Pt3Te2 (space group R32) / PET-OMat-S (machine-learned potential) / unit cell volume (hexagonal axes): 325.6 Å³ / number of formula units Z: 3 / volume per atom: 21.70 Å³
MoLi4O5 (space group P-1, No. 2) / r2SCAN / unit cell volume (20 atoms): 175.8 Å³ / volume per atom: 8.790 Å³
Au2Sb3 (space group R-3m, No. 166) / r²SCAN+rVV10 / unit cell volume (hexagonal axes): 717.9 Å³ / number of atoms in the cell: 30
Y4Ge3 (space group I-43d, No. 220) / r²SCAN+rVV10 / unit cell volume: 685.2 Å³ / number of atoms in the cell: 28
manganese phosphorus trisulfide (space group C2/m, No. 12) / PBE0 / unit cell volume (20 atoms): 470.0 Å³
BPS3 (space group P2_13, No. 198) / r²SCAN+rVV10 / unit cell volume (20 atoms): 467.0 Å³
Ni3S (space group Cmcm) / HSE06 (remark: doubtful: it relaxed to a cell whose proportions differ from the given one's by over 8%) / unit cell volume: 186.7 Å³ / number of atoms in the cell: 16
perovskite potassium nickel trifluoride / r2SCAN / unit cell volume (Z = 1): 63.80 Å³